DFT results

Q: What does derived from AMSET without the carriers' screening of phonons (r²SCAN's bands fitted to HSE06's, with spin-orbit coupling), and from the phonons' Boltzmann equation (r²SCAN+rVV10) give for tetragonal ZnAg<sub>2</sub>SiTe<sub>4</sub> (space group I-4)?
A: The peak figure of merit with electrons at 300 K for the calculated lattice is 0.267.